r2SCAN with spin–orbit coupling run on AlFrPo2 [C2/c] finished: valence-band spin splitting = 0.00 meV, valence-band spin-splitting constant = 0.00 eV Å, spin-orbit-induced spin splitting in the conduction band = 0.00 meV, coefficient α of the linear-in-k spin splitting in the conduction band = 0.00 eV Å
r2SCAN with spin–orbit coupling run on BrK6O5Sb [F-43m] finished: valence-band spin splitting = 0.00 meV, spin-orbit-induced spin splitting in the conduction band = 0.00 meV